In3Al2As4Sb in #160 was studied in GGA-PBEsol (remark: without LO-TO splitting), where its highest-frequency Γ mode without LO–TO splitting equals 348 1/cm.

amorphous In0.35Sn0.27Ge0.23Zn0.15O1.675 was studied in r2SCAN+rVV10 (remark: a learned potential made the glass), where its ρ equals 6.074 g/cm3, its elastic modulus (E) equals 104.541 GPa, its average cation CN equals 5.260, its average bond length equals 2.042 angstrom and its ΔEf equals -1.741 eV per atom.